{"compound": "orthorhombic Cu2La3Ca", "space_group": "Pmc21, No. 26", "method": "DFT-r2SCAN", "plasma energy ħω_p [eV]": 2.47, "root mean square (RMS) electron velocity on the Fermi surface [×10⁵ m/s]": 2.61, "electrical resistivity times electron MFP [×10⁻¹⁶ Ω m²]": 22.6, "ħω_p,min [eV]": 2.07, "largest principal value of ωp [eV]": 2.72, "resistivity–mean free path product along the best axis [×10⁻¹⁶ Ω m²]": 18.8}